First-principles data

Cu3OF4 (space group C2/c) (temperature: 300) was studied in DFT-HSE06, where its four-phonon scattering fraction for heat-carrying phonons at 300 K (BTE, HSE06) equals 14.8 % and its Λ at κ_cum/κ_L = 0.5 (HSE06 phonon BTE, 300 K) equals 14.1 nm.